formula; space group; system; theory; remark; r2SCAN energy of CH4 fragments coadsorbed on neighboring sites [eV]
GaHg2AgSe4; I-42m, tetragonal; (102) surface; r²SCAN; on (102), C next to Ga, H to Se; 0.30